Formula & Space group & System & Functional & Result & measured \\
\hline
åkermanite (dicalcium magnesium disilicate) & - & - & r2SCAN & D_calc 2.97 g/cc; energy relative to the most stable decomposition products 21 meV/atom; E_coh 6.15 eV per atom & density 2.94 g/cm³ (akermanite, mineral specific gravity) \\
Tl3Hg2 & I-43d & - & r2SCAN & spectral width of the hyperbolic region 0.00 eV; C* value in CIELAB colour space 6; CIELAB lightness 86; a* (+ red, − green) 3; CIELAB yellow-blue coordinate b* 5; plasma energy (minimum over polarisation directions) 2.98 eV & - \\
MgRa2O3 & Immm & - & r2SCAN+rVV10 & D_calc 7.70 g/cc; energy relative to the most stable decomposition products 200 meV/atom; E_coh 4.81 eV per atom & - \\
La2ScRh4As3 & P-4m2 & - & r2SCAN & compression modulus 133 GPa & - \\
SnZnCuTi & Pmmm & - & r2SCAN & density of states at the Fermi level 0.40 per eV per atom & - \\
Pt2B(10-10) deposited on ScAl3N4(010) [wurtzite (11-20)] & - & - & r2SCAN+rVV10 & shortest interfacial contact distance 1.43 Å; interface dipole 2.14 eV & - \\
GaFeSc2 & P4/mmm & - & r2SCAN & Sc 3d electron count per atom (filled states) 1.9; occupied Sc 3d band centre relative to E_F -1.55 eV; Fe 3d electron count per atom (filled states) 6.8; occupied Fe 3d band centre relative to E_F -1.97 eV; Ga 4s electron count per atom (filled states) 1.3; occupied Ga 4s band centre relative to E_F -6.37 eV & - \\
AlCu6Si & P4/mmm & - & r2SCAN & density of states at the Fermi level 0.27 per eV per atom & - \\
Hg3Cd5Se6Te2 & R3m & uniaxial strain ε = -1.5% along [1-100] & r2SCAN & lattice parameter a 4.387 Å; cell parameter along the c axis 86.85 Å; D_calc 6.441 g/cc; avg. NN distance r_NN 2.687 Å; longest Te bond length in the first coordination shell 2.835 Å; mean transverse strain ε_trans 0.547 % & - \\
Sr2Au7Ge & P-4m2 & - & r2SCAN & calculated E_g 0.00 eV & - \\
Zr3Sr2O8 & C2/m & p-type carriers & r2SCAN + spin-orbit coupling & 900 K Seebeck coefficient when doped to 1e+18 carriers per cubic centimeter 842 uV/K; 900 K Seebeck coefficient when doped to 1e+19 carriers per cubic centimeter 644 uV/K; 900 K Seebeck coefficient when doped to 1e+20 carriers per cubic centimeter 446 uV/K; 900 K Seebeck coefficient when doped to 1e+21 carriers per cubic centimeter 252 uV/K & - \\
ScSiTe3 & P-31m & - & HSE06 + spin-orbit coupling & carrier concentration n = p in the undoped material at 600 K 5.9e+15 cm⁻³; carrier concentration n = p in the undoped material at 900 K 2.9e+17 cm⁻³ & - \\